First-principles data

At the r2SCAN level, ScTi4N (space group No. 15) shows a total spin moment per formula unit of 0.00 μB.
At the HSE06 level, Mg2Er (space group Fd-3m) (remark: another spin order may be lower) shows a total spin moment per formula unit of 3.39 μB.